Compound & Space group & Case & Method & Remark & Result \\
\hline
Sr$_2$Ca$_2$SbAsO & I4mm & - & r2SCAN+rVV10 & - & rms atomic displacement of strontium per Cartesian direction at 0 K 0.045 angstrom; rms atomic displacement of calcium per Cartesian direction at 0 K 0.050 angstrom; rms atomic displacement of antimony per Cartesian direction at 0 K 0.038 angstrom; rms atomic displacement of arsenic per Cartesian direction at 0 K 0.044 angstrom; rms atomic displacement of oxygen per Cartesian direction at 0 K 0.061 angstrom \\
Pb$_2$ZrTiN$_4$ & P4mm & with the lattice vectors of Ba$_2$ZrTiN$_4$ & r2SCANh & - & theoretical smallest direct gap 1.157 eV \\
La2Mn3Cu9P7 & P-6 & - & r²SCAN & - & imaginary part of the dielectric constant due to interband transitions at 3 eV 16; imaginary part of the dielectric constant due to interband transitions at 5 eV 8.4 \\
Co$_2$CdGe$_2$ & C2/m & - & PET-OMat-S (machine-learned potential) & - & atomic volume 15 A^3/atom \\
Ca$_3$CdSe$_4$ & P4/mmm & - & r2SCAN+rVV10 & - & Bader partial charge averaged over Ca sites 1.49 e; Bader partial charge averaged over Cd sites 0.91 e; Bader partial charge averaged over Se sites -1.35 e \\
Rh$_3$BiTe & Pmc2$_1$ & - & r²SCAN & - & bare plasma frequency ω$_{pl}$ 2.77 eV; root-mean-square Fermi velocity 3.09 ×10⁵ m/s; λ × ρ$_0$ 21.8 ×10⁻¹⁶ Ω m²; ω$_p$,min 1.63 eV; max. plasma freq. 3.21 eV; product of bulk resistivity and mean free path (ρ$_{0λ}$) along the optimal axis 16.6 ×10⁻¹⁶ Ω m² \\
alpha-quartz GeO2 & P3121 & N on O's site & r²SCAN & - & (+1/0) CTL above the VBM 0.58 eV; acceptor ionization energy (0/−1) 2.62 eV \\
MgTiO3 & R32 & R32 order with 12% unlike pairs & SCAN+rVV10 & - & hole eff. mass (directional harmonic avg.) 1.609 m_e \\
Mn(OH)Cl & Pnma & - & HSE & - & theoretical band-gap energy 4.7 eV \\
Ta$_2$Ni$_3$Ga & P6$_3$/mmc & (11$\bar{2}$2) slab & r²SCAN & - & WF 4.5 eV \\
Rb2TeSe2 & Cmc21 & - & r2SCAN with spin–orbit coupling & The undoped crystal's own electrons and holes change the coefficient by 10 μV/K or more up to 10¹⁹ per cm³ at 900 K, and the second set's often at heavier doping and lower temperature too. Those values hang on the gap, and on giving electrons and holes the same relaxation time. r2SCAN usually makes a gap too narrow. HSE06 gives these bands a gap of 1.41 eV & σ/τ at zero doping and T = 600 K 0.00080 ×10¹⁸ per Ω m s; σ/τ at zero doping and T = 900 K 0.033 ×10¹⁸ per Ω m s \\
YWN$_3$ & Pmc2$_1$ & (0 1 0) slab, slab thickness = 11.8 Å & HISS & - & surface ionization energy 6.0 eV \\
Ru$_8$Ge & C2/m & - & MACE-MPA-0 (machine-learned potential) & - & atomic volume 14 A^3/atom \\
CaMg3SiN4 & I41/a & N vacancy, site 16f at 0.1 0.42 0.45, in the growth that favours it most & r2SCAN with HSE06 band edges & further charges may be stable & E$_{form}$ at the VBM (q = +3) -2.53 eV; E$_{form}$ at the VBM (q = +2) -1.98 eV; E$_{form}$ at the VBM (q = +1) -0.94 eV; E$_{form}$ at the VBM (q = 0) 2.50 eV; E$_{form}$ at the VBM (q = -1) 6.23 eV \\
Cu$_2$PtRuO$_5$ & Pm & - & r²SCAN & - & atomic volume 11 A^3/atom \\
LiSbS2 & Pnma & - & evGW@r2SCAN & - & theoretical smallest direct gap 2.900 eV; median photon energy hν for optical transitions 5.627 eV \\